Simulation summary

Formula & Symmetry & Case & Functional & Gd isomer shift relative to the SmPd3 source [mm/s] & e²qQ for Gd [mm/s] & Electric field gradient Vzz at Gd [×10²¹ V/m²] & EFG asymmetry parameter η at the Gd site \\
\hline
trigonal AsCl2Gd2 & P-3m1 & 155Gd Mössbauer spectrum & r2SCAN+rVV10 & 0.62 & 0.96 & 2.19 & 0.00 \\
Gd2YMg3RhIr2 & Amm2 & 155Gd Mössbauer spectrum & r²SCAN & 0.13 & 2.87 & 6.51 & 0.63 \\
LiGdCu2P2 & P-3m1 & 155Gd Mössbauer spectrum & r²SCAN & 0.61 & 0.17 & 0.39 & 0.00 \\
orthorhombic GdO3Y & Pnma & 155Gd Mössbauer spectrum & r²SCAN & 0.52 & -10.14 & -23.0 & 0.81 \\